Formula & Space group & Case & Method & Remark & Result & expt. \\
\hline
Li4Mg2Cd2BiSb3 & Fmm2 & - & DFT-PBEsol & - & harmonic average of the effective mass of holes over crystal directions 0.124 mₑ; Hill shear modulus 24.08 GPa; Young's modulus (Voigt–Reuss–Hill average) 60.00 GPa; maximum phonon frequency at Γ (simulation cell) 315.2 1/cm; enthalpy of mixing ΔH$_{mix}$ from the P$\bar{4}$m2 end members Li$_{2}$MgCdBi$_{2}$ and Li$_{2}$MgCdSb$_{2}$ 1.576 meV atom⁻¹; ν$_{VRH}$ 0.246 & - \\
Y2Ga7 & C2/m & (112) surface & DFT-r2SCAN & - & E$_{vac}$ − E$_{F}$ 3.81 eV & - \\
amorphous Ge17Si15As8Se60 & - & - & r²SCAN+rVV10 & a learned potential made the glass & mass density ρ$_{m}$ 3.90 g cm⁻³ & - \\
HgZnSTe & P2, no. 3 & - & r²SCAN+D3(BJ) & - & enthalpy of formation -0.35 eV atom⁻¹ & - \\
Ba$_{4}$Nb$_{2}$TeO$_{12}$ & R3m, no. 160 & Nb$_{Te}$ defect & DFT-HSE06 & - & charge-state transition level (+/−) referenced to the VBM 0.86 eV; charge-state transition level (+/−) under the CBM 3.57 eV & - \\
Co4GaSn3 & R3 & - & DFT-r2SCAN & - & maximum local moment m$_{max}$ 0.95 μ_B; μ_0M_s 0.29 T; modulus of the electron spin polarization P(E$_{F}$) 100 %; lowest energy among non-FM spin configurations, referenced to FM 21 meV per magnetic atom & - \\
CaScO(BO3) & Pnma & - & DFT-r2SCAN & - & average phonon frequency of the Ca atoms 235 1/cm; average phonon frequency of the Sc atoms 273 1/cm; average phonon frequency of the B atoms 897 1/cm; average phonon frequency of the O atoms 469 1/cm & - \\
CoSc$_{6}$Br$_{10}$ & P$\bar{1}$, no. 2 & - & r²SCAN+rVV10 & - & effective mass of holes at 17° to the b-axis 5.0 mₑ; hole effective mass along a direction 15° from [10$\bar{1}$] 8.9 mₑ; hole effective mass along a direction 22° from [111] 17 mₑ & - \\
CaMg$_{2}$Au$_{4}$ & I4/mmm, no. 139 & - & PBEsol with spin–orbit coupling & - & unscreened plasma frequency 5.1 eV; root mean square electron velocity on the Fermi surface 0.78 ×10⁶ m/s; electron–phonon coupling-weighted log-average phonon energy ħω_log 9.8 meV; λ-weighted rms phonon frequency √⟨ω²⟩ 15 meV; electron-phonon coupling constant λ times mean square phonon energy 52 meV²; median phonon energy weighted by α²F(ω)/ω 8.3 meV & - \\
La$_{2}$O$_{2}$(CN$_{2}$) & P$\bar{3}$m1, no. 164 & (01$\bar{1}$1)-oriented surface, O termination above N, from the bulk band edges & DFT-r2SCAN & - & CBM depth below vacuum 1.31 eV & - \\
BaAgScSe$_{2}$S & Cmcm, no. 63 & free carriers (electrons) & r²SCAN with spin–orbit coupling & - & peak relaxation-time-normalized power factor at room temperature 5.3 ×10¹⁰ W/(m K² s); peak relaxation-time-normalized power factor at 600 K 17 ×10¹⁰ W/(m K² s); peak relaxation-time-normalized power factor at 900 K 27 ×10¹⁰ W/(m K² s) & - \\
La3GaOS5 & Pnma & temp. 600 K & DFT-r2SCAN & - & phonon thermal conductivity 1.0 W/mK; κ$_{L}$ (isotopically pure) 1.0 W/mK; lattice thermal conductivity of a polycrystal with 100 nm grains 0.91 W/mK; lattice thermal diffusivity 0.55 mm²/s; volumetric specific heat at constant volume 1.84 MJ/(m³ K); heat-capacity-weighted anharmonic linewidth (% of frequency) 5.4 & - \\
YFeCo & Imma & - & PBEsol+DMFT & - & largest long-lived d-shell local moment in the paramagnetic state 1.734 μ_B; max. instantaneous d moment 2.325 μ_B; effective mass enhancement 3.134 & - \\
SrNiF$_{6}$ & R$\bar{3}$m, no. 166 & - & r²SCAN+U shifted to the HSE06 gap & - & direct absorption edge (α = 1 μm⁻¹) 4.20 eV; calculated offset of the absorption onset above the band gap 0.26 eV; direct absorption edge (α = 10 μm⁻¹) 4.53 eV; direct-transition absorption coefficient α(589 nm) 0.00 per μm; maximum theoretical PV efficiency for a 0.5-micrometer-thick absorber (direct absorption only) 0.0 % & - \\
6H-BaFeO$_{3}$ & - & - & r²SCAN, with independent particles & - & 365 nm k value of the film 1.60; refractive index n of the film at 365 nm 1.86 & - \\
Sc2PdAu & P4/mmm & - & DFT-r2SCAN & - & interband imaginary permittivity ε″ at 0.5 eV 30; interband imaginary permittivity ε″ at 0.75 eV 13; interband imaginary permittivity ε″ at 1 eV 9.5; interband imaginary permittivity ε″ at 1.25 eV 5.5; interband imaginary permittivity ε″ at 1.5 eV 5.0; interband imaginary permittivity ε″ at 2 eV 4.3 & - \\
ZnCoO$_{3}$ & P$\bar{1}$, no. 2 & - & r²SCAN+U & - & nearest-neighbour Co–O distance 1.82 Å; nearest-neighbour Zn–O distance 1.96 Å & - \\
LaRhGa$_{3}$ & Cmcm, no. 63 & - & DFT-r2SCAN & metallic, and in good metals electrons carry most of the heat & Pugh's ductility index (B/G) 1.92; compressional wave velocity 4.69 km/s; shear sound velocity 2.60 km/s; average sound velocity 2.90 km/s; Debye temperature 321 K; theoretical minimum κ$_{L}$ 0.76 W/mK & - \\
bcc Fe & Im-3m & - & DFT (LDA) & - & N(E) within ~0.2 eV of E$_{F}$ 0.987 states/eV per atom; average v$_{F}$ 4.256 10⁵ m/s; spin polarization P close to the Fermi level 36.30 %; maximum site-projected spin moment 2.008 μ_B; magnetocrystalline anisotropy energy (MAE, easy axis positive) 0.000 meV atom⁻¹; magnetocrystalline anisotropy energy density (positive for an easy axis) 0.000 MJ/m³ & ordered moment 2.175 μB (α, for Fe, 300 K, spin moment), magnetic anisotropy constant 0.048 MJ/m³ (α) \\
BaZnGe & P63/mmc & - & DFT-r2SCAN & - & ρλ product along the least favorable axis 163 ×10⁻¹⁶ Ω m² & - \\
ordered Sn$_{0.125}$Ge$_{0.125}$Si$_{0.75}$ & P$\bar{4}$2m, no. 111 & -1.2% biaxial strain in the (001) plane & DFT-PBEsol & - & V/N 21.6 Å³ per atom & - \\
Fe$_{3}$PtNi$_{4}$ & C2/m, no. 12 & - & EAM (force field) & - & Hill shear modulus 51.95 GPa; Young's modulus (Voigt–Reuss–Hill average) 141.4 GPa; ν$_{VRH}$ 0.361; aggregate compressional wave velocity V$_{P}$ 4.663 km/s; shear sound speed (polycrystalline) 2.177 km/s; elastic Debye temperature θ$_{D}$ 325.1 K & - \\
Sc6RuTe2 & P-62m & - & DFT-r2SCAN & elastically unstable & crystallographic density D$_{x}$ 5.23 g cm⁻³ & - \\
CuAlCl$_{4}$ & P$\bar{4}$2c, no. 112 & - & DFT-r2SCAN & - & ω$_{max}$ 511 1/cm; ⟨ω$_{ph}$⟩ 195 1/cm; θ$_{D}$ (from mean phonon frequency) 374 K; largest phonon band gap 120 1/cm; vibrational zero-point energy 36.3 meV atom⁻¹; c$_{V}$(298 K) 0.581 J/g·K & - \\
CaMg$_{14}$MnO$_{16}$ & Pmmm, no. 47 & - & r²SCAN+U & - & enthalpy of formation -2.95 eV atom⁻¹ & - \\
FeRhSi & Pnma, no. 62 & - & DFT-r2SCAN & - & enthalpy of formation -0.49 eV atom⁻¹ & - \\
RbSn$_{3}$As$_{3}$ & Pnma, no. 62 & - & the study of doping limits (r²SCAN, against HSE06's band edges) & - & n-type Fermi-level pinning position below the conduction band edge -0.13 eV; p-type doping limit above the VBM -0.28 eV; min(n-type doping limit below CBM, p-type doping limit above VBM) -0.28 eV & - \\
LaYO$_{3}$(100) covered by Pb$_{2}$ZrTiO$_{6}$(100) [perovskite (110)] & - & - & r²SCAN+rVV10 with HSE06 band edges & - & VBO (film − the substrate) 0.659 eV & - \\
La3IrIn & P21/m & - & DFT-r2SCAN & - & La 5d projected DOS at the Fermi level (states/eV per La atom) 0.88; La 4f projected DOS at the Fermi level (states/eV per La atom) 0.083; Ir 5d projected DOS at the Fermi level (states/eV per Ir atom) 0.19; In 5s projected DOS at the Fermi level (states/eV per In atom) 0.022; In 5p projected DOS at the Fermi level (states/eV per In atom) 0.43 & - \\
C$_{6}$H$_{4}$N$_{2}$O$_{4}$ & P2$_{1}$/c, no. 14 & at 4.5 GPa & HSE06+D3 & doubtful & harmonic average of the effective mass of holes over crystal directions 2.116 mₑ & - \\
Sn4PtS8Se2 & Cm & sheet, 2 layers & HSE06+D3(BJ) & - & calculated E$_{g}$ (direct) 2.030 eV & - \\
Hg3SSeTe & Imm2 & - & revTPSS & - & enthalpy of formation -0.10 eV atom⁻¹ & - \\